Calculated properties

DFT-r2SCAN gives B12 Ca1 La1 (space group Fm-3m, cubic) an energy above hull of 1 meV/atom, a cohesive energy of 6.29 eV/atom, a states at Fermi level of 0.07 per eV per atom, an unenhanced Sommerfeld coefficient of 2.4 mJ/(mol K²) and a density of 3.60 g/cm³.
DFT-r2SCAN gives Ga2 Ni1 Pd6 (space group Fmmm, orthorhombic) an energy above hull of 26 meV/atom, a cohesive energy of 4.31 eV/atom, a states at Fermi level of 0.40 per eV per atom, an unenhanced Sommerfeld coefficient of 8.37 mJ/(mol K²) and a density of 10.86 g/cm³.
DFT-r2SCAN gives Y2AuIn8 (space group P4/mmm) an energy above hull of 43 meV/atom, a cohesive energy of 3.23 eV/atom, a states at Fermi level of 0.38 per eV per atom, an unenhanced Sommerfeld coefficient of 9.8 mJ/(mol K²), a density of 7.96 g/cm³ and a formation energy with spin-orbit coupling of -0.433 eV/atom.
DFT-r2SCAN gives B2 Ge1 Ir5 Mg2 (space group P4/mbm, tetragonal) an energy above hull of 0.0 meV/atom, a cohesive energy of 6.08 eV/atom, a states at Fermi level of 0.12 per eV per atom, an unenhanced Sommerfeld coefficient of 2.8 mJ/(mol K²), a density of 14.19 g/cm³ and a formation energy with spin-orbit coupling of -0.520 eV/atom.
DFT-r2SCAN gives B2 Ru1 W2 (space group P4/mnc, tetragonal) an energy above hull of 5 meV/atom, a cohesive energy of 7.24 eV/atom, a states at Fermi level of 0.27 per eV per atom, an unenhanced Sommerfeld coefficient of 3.20 mJ/(mol K²), a density of 14.74 g/cm³ and a formation energy with spin-orbit coupling of -0.298 eV/atom.
DFT-r2SCAN predicts that Nb1 Ru6 V3 (space group P2<sub>1</sub>/m, monoclinic) has an energy above hull of 32 meV/atom, a cohesive energy of 6.10 eV/atom, a states at Fermi level of 0.55 per eV per atom, an unenhanced Sommerfeld coefficient of 13.0 mJ/(mol K²) and a density of 10.14 g/cm³.
DFT-r2SCAN gives Mn3 Pt12 Sc1 (space group P4/mmm, tetragonal) an energy above hull of 3 meV/atom, a cohesive energy of 5.78 eV/atom, a states at Fermi level of 0.75 per eV per atom, an unenhanced Sommerfeld coefficient of 28.3 mJ/(mol K²), a density of 17.48 g/cm³ and a formation energy with spin-orbit coupling of -0.637 eV/atom.
DFT-r2SCAN gives Au2 Pd5 Pt2 (space group P-1, triclinic) an energy above hull of 51 meV/atom, a cohesive energy of 4.32 eV/atom, a states at Fermi level of 1.23 per eV per atom, an unenhanced Sommerfeld coefficient of 26.19 mJ/(mol K²), a density of 15.6 g/cm³ and a formation energy with spin-orbit coupling of -0.030 eV/atom.
DFT-r2SCAN predicts that BaPt2Zn3 (space group Cmcm) has an energy above hull of 0.0 meV/atom, a cohesive energy of 3.63 eV/atom, a states at Fermi level of 0.42 per eV per atom, an unenhanced Sommerfeld coefficient of 6.00 mJ/(mol K²), a density of 10.11 g/cm³ and a formation energy with spin-orbit coupling of -0.646 eV/atom.
DFT-r2SCAN predicts that Ba2 Pd1 Zn6 (space group P-3m1, trigonal) has an energy above hull of 133 meV/atom, a cohesive energy of 2.11 eV/atom, a states at Fermi level of 0.54 per eV per atom, an unenhanced Sommerfeld coefficient of 11.52 mJ/(mol K²) and a density of 6.16 g/cm³.
DFT-r2SCAN gives HfTa2Mo3 (space group P4/mmm) an energy above hull of 67 meV/atom, a cohesive energy of 6.63 eV/atom, a states at Fermi level of 1.06 per eV per atom, an unenhanced Sommerfeld coefficient of 14.94 mJ/(mol K²), a density of 13.38 g/cm³ and a formation energy with spin-orbit coupling of -0.115 eV/atom.
DFT-r2SCAN gives B2 Cr1 Ir5 Mg2 (space group P4/mbm, tetragonal) an energy above hull of 0.0 meV/atom, a cohesive energy of 5.96 eV/atom, a states at Fermi level of 0.20 per eV per atom, an unenhanced Sommerfeld coefficient of 4.8 mJ/(mol K²), a density of 13.9 g/cm³ and a formation energy with spin-orbit coupling of -0.454 eV/atom.
DFT-r2SCAN predicts that Au1 Ba2 Sr1 (space group Cmcm, orthorhombic) has an energy above hull of 24 meV/atom, a cohesive energy of 2.74 eV/atom, a states at Fermi level of 0.94 per eV per atom, an unenhanced Sommerfeld coefficient of 8.88 mJ/(mol K²), a density of 5.03 g/cm³ and a formation energy with spin-orbit coupling of -0.421 eV/atom.
DFT-r2SCAN predicts that ZrTaNb2 (space group P4/mmm) has an energy above hull of 79 meV/atom, a cohesive energy of 6.55 eV/atom, a states at Fermi level of 1.55 per eV per atom, an unenhanced Sommerfeld coefficient of 14.60 mJ/(mol K²), a density of 9.88 g/cm³ and a formation energy with spin-orbit coupling of 0.074 eV/atom.
r²SCAN+U predicts that Ag2 F6 Na1 Ni1 (space group P2<sub>1</sub>/c, monoclinic) has an energy above hull of 30 meV/atom, a states at Fermi level of 0.18 per eV per atom, an unenhanced Sommerfeld coefficient of 4.2 mJ/(mol K²) and a density of 5.36 g/cm³.
DFT-r2SCAN gives Sc2GaBi (space group Cmcm) an energy above hull of 56 meV/atom, a cohesive energy of 4.01 eV/atom, a states at Fermi level of 0.45 per eV per atom, an unenhanced Sommerfeld coefficient of 4.24 mJ/(mol K²), a density of 6.48 g/cm³ and a formation energy with spin-orbit coupling of -0.702 eV/atom.
DFT-r2SCAN predicts that UTeF (space group P-6m2) has an energy above hull of 0.0 meV/atom, a cohesive energy of 5.32 eV/atom, a states at Fermi level of 0.05 per eV per atom, an unenhanced Sommerfeld coefficient of 0.36 mJ/(mol K²), a density of 9.09 g/cm³ and a formation energy with spin-orbit coupling of -2.395 eV/atom.
DFT-r2SCAN gives La1 Mo6 S4 Se4 (space group P1, triclinic) an energy above hull of 6 meV/atom, a cohesive energy of 4.99 eV/atom, a states at Fermi level of 0.52 per eV per atom, an unenhanced Sommerfeld coefficient of 18.4 mJ/(mol K²) and a density of 6.38 g/cm³.
DFT-r2SCAN predicts that Bi1 N1 Ti4 (space group Cmcm, orthorhombic) has an energy above hull of 96 meV/atom, a cohesive energy of 5.06 eV/atom, a states at Fermi level of 0.38 per eV per atom, an unenhanced Sommerfeld coefficient of 5.40 mJ/(mol K²), a density of 6.90 g/cm³ and a formation energy with spin-orbit coupling of -0.742 eV/atom.
DFT-r2SCAN predicts that Ag5 Ba2 Zn5 (space group Pmmm, orthorhombic) has an energy above hull of 61 meV/atom, a cohesive energy of 2.32 eV/atom, a states at Fermi level of 0.44 per eV per atom, an unenhanced Sommerfeld coefficient of 12.4 mJ/(mol K²) and a density of 7.40 g/cm³.
DFT-r2SCAN predicts that Cu1 Ge2 La1 Pd1 (space group I-4m2, tetragonal) has an energy above hull of 2 meV/atom, a cohesive energy of 4.68 eV/atom, a states at Fermi level of 0.36 per eV per atom, an unenhanced Sommerfeld coefficient of 4.20 mJ/(mol K²) and a density of 8.00 g/cm³.
r²SCAN+rVV10 predicts that C1 Cl1 Pa1 (space group C2/m, monoclinic) has an energy above hull of 0.0 meV/atom, a cohesive energy of 6.65 eV/atom, a states at Fermi level of 0.15 per eV per atom, an unenhanced Sommerfeld coefficient of 1.08 mJ/(mol K²), a density of 7.74 g/cm³ and a formation energy with spin-orbit coupling of -1.365 eV/atom.
DFT-r2SCAN predicts that Ca8PdZn2 (space group C2/m) has an energy above hull of 53 meV/atom, a cohesive energy of 2.35 eV/atom, a states at Fermi level of 1.05 per eV per atom, an unenhanced Sommerfeld coefficient of 27.2 mJ/(mol K²) and a density of 2.71 g/cm³.
As measured, SrAl4 (I4/mmm) has a density of 2.948 g/cm³ (X-ray density). DFT-r2SCAN predicts that SrAl4 (space group I4/mmm) has an energy above hull of 0.0 meV/atom, a cohesive energy of 3.49 eV/atom, a states at Fermi level of 0.25 per eV per atom, an unenhanced Sommerfeld coefficient of 2.90 mJ/(mol K²) and a density of 2.92 g/cm³.
DFT-r2SCAN gives Ba3 Li1 O6 Pt1 (space group R-3c, rhombohedral) an energy above hull of 0.0 meV/atom, a cohesive energy of 4.93 eV/atom, a states at Fermi level of 0.59 per eV per atom, an unenhanced Sommerfeld coefficient of 15.4 mJ/(mol K²), a density of 6.91 g/cm³ and a formation energy with spin-orbit coupling of -2.188 eV/atom.
DFT-r2SCAN gives C3 Nb2 V4 Zn3 (space group C2/c, monoclinic) an energy above hull of 0.0 meV/atom, a cohesive energy of 5.39 eV/atom, a states at Fermi level of 0.41 per eV per atom, an unenhanced Sommerfeld coefficient of 11.5 mJ/(mol K²) and a density of 7.00 g/cm³.
r²SCAN+rVV10 gives Hf1 In1 Se2 (space group R3m, rhombohedral) an energy above hull of 90 meV/atom, a cohesive energy of 4.75 eV/atom, a states at Fermi level of 0.43 per eV per atom, an unenhanced Sommerfeld coefficient of 4.00 mJ/(mol K²), a density of 7.41 g/cm³ and a formation energy with spin-orbit coupling of -1.065 eV/atom.
r²SCAN+rVV10 gives Br6 Eu1 Sn2 (space group R-3m, rhombohedral) an energy above hull of 58 meV/atom, a cohesive energy of 3.30 eV/atom, a states at Fermi level of 0.19 per eV per atom, an unenhanced Sommerfeld coefficient of 4.05 mJ/(mol K²), a density of 4.68 g/cm³ and a formation energy with spin-orbit coupling of -1.263 eV/atom.
DFT-r2SCAN gives ScAu6Zn5 (space group Cmmm) an energy above hull of 41 meV/atom, a cohesive energy of 3.00 eV/atom, a states at Fermi level of 0.30 per eV per atom, an unenhanced Sommerfeld coefficient of 8.4 mJ/(mol K²), a density of 13.23 g/cm³ and a formation energy with spin-orbit coupling of -0.353 eV/atom.
DFT-r2SCAN predicts that Ru1 Sr1 Y3 (space group P6<sub>3</sub>/mmc, hexagonal) has an energy above hull of 42 meV/atom, a cohesive energy of 4.28 eV/atom, a states at Fermi level of 0.63 per eV per atom, an unenhanced Sommerfeld coefficient of 7.40 mJ/(mol K²) and a density of 4.61 g/cm³.
DFT-r2SCAN gives Ti4Zn3Ga (space group Pmmm) an energy above hull of 8 meV/atom, a cohesive energy of 3.59 eV/atom, a states at Fermi level of 0.45 per eV per atom, an unenhanced Sommerfeld coefficient of 8.48 mJ/(mol K²) and a density of 6.15 g/cm³.
DFT-r2SCAN gives Ca2NiRhSn4 (space group Amm2) an energy above hull of 3 meV/atom, a cohesive energy of 4.00 eV/atom, a states at Fermi level of 0.38 per eV per atom, an unenhanced Sommerfeld coefficient of 7.12 mJ/(mol K²), a density of 6.78 g/cm³ and a formation energy with spin-orbit coupling of -0.586 eV/atom.